Computed values

Compound & Space group & Method & Absorption of a small sphere in water (400 to 700 nm) [μm²/μm³] & Absorption of a small sphere in water (700 to 1350 nm) [μm²/μm³] \\
\hline
ScRhIn & Pnma & r2SCAN & 13 & 4.8 \\
CaLaGa4 & Immm & r2SCAN & 16 & 5.3 \\